1. Ni4Mn3Fe (I4/mmm): r2SCAN meta-GGA (remark: doubtful: it relaxed to a cell whose proportions differ from the given one's by over 8%) magnetic moment 2.27 Bohr magnetons per atom
2. Ca3PuN4 (C2/m): r2SCAN meta-GGA formation energy per atom -1.27 eV atom⁻¹
3. Sr2La6Cu3IrO16 (C2/m): r2SCAN meta-GGA formation energy per atom -2.67 eV atom⁻¹
4. CaAg in contact with ZnO(0001): r2SCAN with HSE06 band edges (remark: this method failed its lab check) electron injection barrier -0.27 eV, hole injection barrier 2.77 eV